Simulation summary

monoclinic NbOI2 (space group C2, No. 5) / r²SCAN with spin–orbit coupling (remark: The undoped crystal's own electrons and holes change the coefficient by 10 μV/K or more up to 10¹⁹ per cm³ at 900 K, and the second set's often at heavier doping and lower temperature too. Those values, of which some even have their sign reversed, hang on the gap, and on giving electrons and holes the same relaxation time. r2SCAN usually makes a gap too narrow. HSE06 gives these bands a gap of 1.61 eV) / electrical conductivity per relaxation time σ/τ of the undoped material in its most conductive direction at 600 K: 0.0011 ×10¹⁸ per Ω m s / electrical conductivity per relaxation time σ/τ of the undoped material in its most conductive direction at 900 K: 0.055 ×10¹⁸ per Ω m s / intrinsic conductivity per relaxation time σ/τ at 600 K along the second most conductive axis: 0.00093 ×10¹⁸ per Ω m s / intrinsic conductivity per relaxation time σ/τ at 900 K along the second most conductive axis: 0.038 ×10¹⁸ per Ω m s / lowest principal conductivity over scattering time at 600 K without doping: 0.00014 ×10¹⁸ per Ω m s / lowest principal conductivity over scattering time at 900 K without doping: 0.0055 ×10¹⁸ per Ω m s